Calculated properties

InNbO4 in I41/a was studied in r²SCAN+rVV10, where its conventional cell volume equals 273.0 Å³, its number of formula units Z equals 4 and its volume per atom equals 11.37 Å³.

Within PET-OMat-S (machine-learned potential), cubic copper chromite is found to have a unit cell volume of 603.8 Å³ and a number of atoms in the cell of 56.

Within r²SCAN, CaNiSc2 in P21/m, #11 is found to have a volume of the conventional unit cell (Z = 18) of 1791 Å³.

Within PET-OMat-S (machine-learned potential), Cu2O in Pn-3m is found to have a conventional cell volume of 78.56 Å³ and a number of formula units Z of 2.

Within GGA-PBE, FeNiPdPt in Pmmm, #47 is found to have a unit-cell volume of 54.76 Å³ and a number of formula units Z of 1.

Within r²SCAN+D4, As2Mo4Se11 in P3, #143 is found to have a unit cell volume of 427.5 Å³, a number of atoms in the cell of 17 and a volume per atom of 25.15 Å³.

Within SCAN, Cs2PtF6 in P-3m1 is found to have a volume of the unit cell (Z = 1) of 164.6 Å³.

CoPdSc2 in P4/mmm, #123 was studied in r²SCAN, where its unit-cell volume (Z = 1) equals 66.97 Å³.

Ge3Se4 in Pbam was studied in GGA-PBEsol, where its unit cell volume (14 atoms) equals 310.1 Å³.

Within r²SCAN, Cu2S4TaTl in Ama2, #40 is found to have a unit-cell volume of 753.3 Å³ and a number of formula units Z of 4.

As2GeK2 in Ibam, #72 was studied in r²SCAN+rVV10, where its unit cell volume equals 603.6 Å³, its number of atoms in the cell equals 20 and its volume per atom equals 30.18 Å³.

Within GGA-PBE, AlMnSi in I4mm, #107 is found to have a cell volume V (6 atoms) of 73.26 Å³ and a volume per atom of 12.21 Å³.

Within r²SCAN, Ge3Ni in Pnma, #62 is found to have a unit cell volume of 272.2 Å³ and a number of formula units Z of 4.

Within BEEF-vdW, Zr3MnO in Pm-3m is found to have a unit cell volume (5 atoms) of 88.40 Å³ and a volume per atom of 17.68 Å³.

Within r²SCAN, CdCuO6Se2 in P21/c, #14 is found to have a unit-cell volume of 572.4 Å³, a number of atoms in the cell of 40 and a volume per atom of 14.31 Å³.

Within DFT-LDA, Sb7Sn in R-3, #148 is found to have a unit-cell volume (hexagonal axes, Z = 3) of 671.1 Å³.

Within PET-MAD-S 1.6 (machine-learned potential), HgZn4S5 in I-4m2 is found to have a volume of the unit cell of 415.2 Å³, a number of formula units Z of 2 and a volume per atom of 20.76 Å³.

AlN3SiSr in Cc, #9 was studied in r²SCAN, where its volume of the unit cell (24 atoms) equals 293.3 Å³ and its volume per atom equals 12.22 Å³.

Within r²SCAN, AlGe5Mn6Sc in P-6m2, #187 is found to have a unit cell volume of 189.9 Å³ and a number of atoms in the cell of 13.

Within r²SCAN, Al4Ba2Ga3Pd in P-4m2, #115 is found to have a volume of the unit cell (10 atoms) of 223.4 Å³.

C11H9BrN4S in Pc was studied in r²SCAN+rVV10, where its cell volume V equals 556.9 Å³ and its number of atoms in the cell equals 52.

Within BLYP, ordered Al0.75In0.25P0.5As0.25Sb0.25 in Pmm2, #25 is found to have a unit-cell volume of 209.0 Å³, a number of atoms in the cell of 8 and a volume per atom of 26.13 Å³.

Within r²SCAN, V2Se2S in C2/m is found to have a unit cell volume of 374.8 Å³ and a number of atoms in the cell of 20.

Within PW91, ε-tantalum nitride in P-62m, #189 is found to have a cell volume of 69.09 Å³ and a number of formula units Z of 3.